Simulation summary

Ca1 P1 Zn1 (C2/m, #12), at a temperature of 600 K
functional: r²SCAN
lattice thermal conductivity within one 100 nm grain (a): 2.5 W/(m K)
lattice thermal conductivity within one 100 nm grain (b): 2.0 W/(m K)
lattice thermal conductivity within one 100 nm grain (c): 1.6 W/(m K)